DFT results

According to r2SCAN with HSE06 band edges, magnesium on the lutetium site in orthorhombic Mo3Lu2O12 (in the growth limit that most favours this defect) has a ΔE_f(q = +1) with the Fermi energy at the VBM of 1.47 eV, a ΔE_f(q = 0) with the Fermi energy at the VBM of 2.12 eV and a ΔE_f(q = -1) with the Fermi energy at the VBM of 3.61 eV.